Simulation summary

compound, space group, case, method, volume [Å³/atom]
RuPd3Si4, Pm, -, PET-MAD-S 1.6 (machine-learned potential), 14.3
ZrMn4Al8, I4/mmm, -, r²SCAN, 14.9
trigonal Ti10Sb7, P-31m, -, r²SCAN, 18.9
orthorhombic HfTiTa14, Cmmm, -, r²SCAN, 18.2
triclinic Ti2Ta4Nb, P-1, -, r²SCAN, 17.8
tetragonal Mg3TiPt4, P4/mmm, -, r²SCAN, 15.5
rhombohedral Y5Sn3N8, R-3m, -, r²SCAN, 14.6
Li47MoO23N, Pm, -, r²SCAN, 7.9
rhombohedral PtN2O2, R-3m, at 2 GPa, SevenNet-l3i5+D3(BJ) (machine-learned potential), 14.6
orthorhombic HfZr2TiN2, Amm2, -, r2SCAN+SOC, 15.0
trigonal In2GaN3, P-3m1, -, GGA-PBEsol, 11.5
cubic AgCu7, Fm-3m, -, EAM (force field), 12.7